DFT results

With r2SCAN meta-GGA, we obtain for tin molybdenum oxide (SnMoO$_{4}$) in I4$_{1}$md a bulk elastic modulus of 230 GPa. With r2SCAN meta-GGA, we obtain for intermetallic SrCaPdPt in Amm2 a bulk elastic modulus of 53 GPa. Calculations on C$_{10}$H$_{6}$N$_{2}$S$_{2}$ in C2/c with r2SCAN+rVV10 yield a bulk elastic modulus of 14 GPa. With r2SCAN meta-GGA, we obtain for intermetallic Sc$_{4}$IrAu$_{2}$Zn in R$\bar{3}$m a bulk elastic modulus of 115 GPa. With r2SCAN meta-GGA, we obtain for intermetallic La$_{3}$Rh$_{2}$ in R$\bar{3}$ a bulk elastic modulus of 56 GPa. Calculations on intermetallic ZrCu$_{4}$Zn in F$\bar{4}$3m with r2SCAN meta-GGA yield a bulk elastic modulus of 148 GPa. Calculations on calcium lanthanum oxide (Ca$_{9}$La$_{2}$O$_{9}$) in I4/mmm with r2SCAN meta-GGA yield a bulk elastic modulus of 84 GPa. Calculations on intermetallic Y$_{3}$AgCu$_{2}$ in P4/mmm with DFT (PBEsol) yield a bulk elastic modulus of 76 GPa. Calculations on intermetallic W$_{2}$Cr$_{3}$Fe in R$\bar{3}$m with r2SCAN meta-GGA yield a bulk elastic modulus of 275 GPa. Calculations on niobium palladium silicide (NbPdSi) in I4mm with DFT (PBEsol) yield a bulk elastic modulus of 202 GPa. Calculations on Li$_{4}$FeSbO$_{6}$ in C2 with r2SCAN+U yield a bulk elastic modulus of 105 GPa. With r2SCAN+rVV10, we obtain for intermetallic InBi in P4/nmm a bulk elastic modulus of 36 GPa. With vdW-DF-C09, we obtain for intermetallic Sr$_{2}$Cu in Pnnm a bulk elastic modulus of 22 GPa. Calculations on intermetallic Y$_{5}$RuZn$_{4}$ in P4/mmm with r2SCAN meta-GGA yield a bulk elastic modulus of 72 GPa. Calculations on Y3Ru2Ga in P4/mmm with PET-OMat-S (machine-learned potential) yield a bulk elastic modulus of 87 GPa. With DFT (PBEsol), we obtain for intermetallic DyCuAl$_{3}$ in I4mm a bulk elastic modulus of 95 GPa.